Calculated properties

Compound & Symmetry & Theory & Result \\
\hline
Co3Pt2Cu3 & P-4m2 & MACE-MPA-0 (machine-learned potential) & unit-cell volume (8 atoms) 101.2 Å³ \\
Cu2Mn(PO4)2 & P1 & r²SCAN+U & unit-cell volume 144.4 Å³; number of atoms in the cell 13 \\
Pt2Mo-type VNi2 & Immm & PET-OMAD-S (machine-learned potential) & unit-cell volume 65.87 Å³; number of atoms in the cell 6 \\
Na2Cd3S4 & P-43m & DFT-PBEsol & unit-cell volume 221.7 Å³; number of formula units Z 1; volume per atom 24.63 Å³ \\
Sr2FeNbO6 & P4/mmm & DFT-PBEsol & unit-cell volume 122.2 Å³; number of formula units Z 1 \\
IrPt5 & C2/m & DFT (LDA) & unit-cell volume (Z = 2) 175.5 Å³ \\
InAl5AsSb5 & P3m1 & revPBE0 & unit-cell volume (12 atoms) 353.1 Å³ \\
SrPb & Cmcm & PET-MAD-S 1.6 (machine-learned potential) & unit-cell volume 294.2 Å³; number of atoms in the cell 8 \\
SnSi3C2Ge2 & Cm & DFT-PBEsol & unit-cell volume (16 atoms) 254.9 Å³ \\
NaBa2CuH6 & Fm-3m & DFT (r2SCAN) & unit-cell volume (Z = 4) 535.6 Å³ \\
Ta2WGe2 & P4/mbm & PET-OMat-S (machine-learned potential) & unit-cell volume (Z = 2) 163.9 Å³ \\
Ge2PbSiN4 & I-4 & DFT (r2SCAN) & unit-cell volume (Z = 2) 216.4 Å³ \\
Mn7VSi16O40 & P1 & r²SCAN+U & unit-cell volume 618.9 Å³; number of atoms in the cell 64 \\
Sc4InN5 & C2/m & r²SCAN+D3(BJ)-ATM & unit-cell volume 230.9 Å³; number of formula units Z 2 \\
Li2SrSiSe4 & I-42m & DFT (r2SCAN) & unit-cell volume 379.5 Å³; number of atoms in the cell 16 \\
Nb2CoAl3 & P6_3/mmc & DFT (r2SCAN) & unit-cell volume (12 atoms) 177.4 Å³ \\
Nb3C & P6_322 & DFT (r2SCAN) & unit-cell volume 123.5 Å³; number of formula units Z 2 \\
NiPtSnO6 & P42nm & r²SCAN+U & unit-cell volume 198.7 Å³; number of atoms in the cell 18 \\
In2GaAsBi2 & I-4m2 & optB86b-vdW & unit-cell volume 400.9 Å³; number of formula units Z 2; volume per atom 33.41 Å³ \\
YBiThTe2 & R3m & r²SCAN+D4 & unit-cell volume (hexagonal axes, Z = 3) 554.0 Å³ \\
CaCd3 & Pm-3m & DFT (LDA) & unit-cell volume 91.18 Å³; number of formula units Z 1 \\
K2GaAlSi2 & P-6m2 & r²SCAN+rVV10 & unit-cell volume (6 atoms) 163.7 Å³ \\
CsLuW2O8 & P-3m1 & DFT (r2SCAN) & unit-cell volume (12 atoms) 252.4 Å³ \\
YAgAl & P-62m & DFT (r2SCAN) & unit-cell volume 191.3 Å³; number of formula units Z 3 \\